formula; space group; method; result
TeP2O6Cl2; P-3; rev-vdW-DF2; unit cell volume (11 atoms) 215.0 Å³
Ta3AlC2; P63/mmc; PBE; "unit cell volume 160.6 Å³; number of atoms in the cell 12"
Mg3Ge2O5(OH)4; P31m; r2SCAN+rVV10; "unit cell volume 186.8 Å³; number of atoms in the cell 18"
Ti3Ru4Ge4; Immm; r2SCAN; "unit cell volume 340.5 Å³; number of atoms in the cell 22"
Pd6AgHg5; P2/m; r2SCAN; "unit cell volume (Z = 1) 206.8 Å³; volume per atom 17.23 Å³"
Sc2Nb4Ga3C3; C2/c; r2SCAN; unit cell volume (Z = 4) 726.2 Å³
CoGa; R-3m; r2SCAN; "unit cell volume (hexagonal axes, 6 atoms) 69.00 Å³; volume per atom 11.50 Å³"
Be2Mg2STe3; P-4m2; MS0; "unit cell volume 202.2 Å³; number of formula units Z 1"